Simulation summary

Cs3Sr2Br4Cl3 [Imm2] by r²SCAN+rVV10 -> E_f -2.4 eV/atom
Li3YP2 [P-3m1] by PET-OMAD-S (machine-learned potential) -> E_f -1.1 eV/atom
Zr3Mo2Co2Si2 [Amm2] by r2SCAN meta-GGA -> E_f -0.5 eV/atom
Fe3InSn2 [P6/mmm] by r2SCAN meta-GGA (remark: not the ground state; doubtful) -> E_f 0.0 eV/atom
Tl2Ag2SeS [P4mm], (1,1) superlattice by HSE06 hybrid DFT -> E_f -0.3 eV/atom
Zn2In2O5 [R3m] by r2SCAN meta-GGA -> E_f -1.7 eV/atom
HoIr2 [Fd-3m] by vdW-DF-cx -> E_f -0.8 eV/atom
CaMgZn11 [C2/m] by r2SCAN meta-GGA -> E_f -0.1 eV/atom